First-principles data

Task: estimate the HSE06 with spin–orbit coupling result for Ca3Ga2P4 (C2/c, No. 15).
Answer: undoped conductivity over relaxation time (900 K) 0.00019 ×10¹⁸ per Ω m s

Task: estimate the r²SCAN with spin–orbit coupling result for PrAsS (Pnma, No. 62) (remark: The undoped crystal's own electrons and holes change the coefficient by 10 μV/K or more up to 10¹⁸ per cm³ at 300 K, up to 10¹⁹ at 600 K and up to 10²⁰ at 900 K, and the second set's often at heavier doping and lower temperature too. Those values, of which some even have their sign reversed, hang on the gap, and on giving electrons and holes the same relaxation time. r2SCAN usually makes a gap too narrow. In the DFT code and without spin-orbit coupling, HSE06 gives these bands a gap of 0.05 eV).
Answer: undoped conductivity over relaxation time (c, 300 K) 0.68 ×10¹⁸ per Ω m s, undoped conductivity over relaxation time (c, 600 K) 3.6 ×10¹⁸ per Ω m s and undoped conductivity over relaxation time (c, 900 K) 7.3 ×10¹⁸ per Ω m s